Calculated properties

DFT-r2SCAN gives rock-salt LaAs in Fm-3m a volume of the unit cell of 238.5 Å³ and a number of atoms in the cell of 8. DFT-PBE gives rhombohedral Ni1 Ru1 Si4 in R-3m a volume of the conventional unit cell (hexagonal axes, Z = 3) of 258.2 Å³.